Calculations on ScHf3N2S2 in #156 with SevenNet-0 (machine-learned potential) yield an elastic stiffness constant C44 of 67.30 GPa, a Hill-averaged Poisson ratio of 0.294, a longitudinal sound velocity v_l (polycrystalline) of 5.004 km/s, a polycrystalline transverse sound velocity of 2.701 km/s and a Debye temperature derived from elastic moduli of 368.3 K. Calculations on YIn2GaN4 in #111 with PET-OMat-S (machine-learned potential) yield an elastic stiffness constant C44 of 64.74 GPa, a Hill-averaged Poisson ratio of 0.325, a longitudinal sound velocity v_l (polycrystalline) of 5.587 km/s, a polycrystalline transverse sound velocity of 2.845 km/s and a Debye temperature derived from elastic moduli of 380.8 K. With PET-OMAD-S+D3(BJ) (machine-learned potential), we obtain for In2Ga2STe3 in P3m1 an elastic stiffness constant C44 of 12.82 GPa and a Hill-averaged Poisson ratio of 0.277. With SevenNet-l3i5 (machine-learned potential), we obtain for In2Al2Sb3As in #115 an elastic stiffness constant C44 of 20.00 GPa, a Hill-averaged Poisson ratio of 0.333, an empirical Vickers hardness estimate of 2.543 GPa, a longitudinal sound velocity v_l (polycrystalline) of 3.766 km/s, a polycrystalline transverse sound velocity of 1.884 km/s and a Debye temperature derived from elastic moduli of 198.9 K.